Computed values

| crystal | space group | method | result |
|---|---|---|---|
| NbW2MoS8 | P3m1 | r2SCAN+rVV10 | conventional cell volume (Z = 1) 221.2 Å³; volume per atom 18.43 Å³ |
| TiGe2O6 | C2 | r2SCAN | volume of the conventional unit cell (18 atoms) 271.5 Å³; volume per atom 15.08 Å³ |
| Sr2HfZrO6 | Pm | HSE06 | cell volume 186.0 Å³; number of formula units Z 1 |
| Ge2SnS2Se4 | P3m1 | HSE06+D3(BJ) | volume of the conventional unit cell 194.3 Å³; number of formula units Z 1 |
| NiInAs | P4/nmm | HSE06 | conventional cell volume 103.7 Å³; number of formula units Z 2 |
| Ti3NbCo4 | P4/mmm | PET-OMat-S (machine-learned potential) | unit cell volume 107.5 Å³; number of formula units Z 1 |
| Pt2PdNiSi4 | Pm | MACE-MPA-0 (machine-learned potential) | unit cell volume 114.9 Å³; number of formula units Z 1 |
| Co3RuSb8 | P2/m | r2SCAN | conventional cell volume 245.5 Å³; number of formula units Z 1 |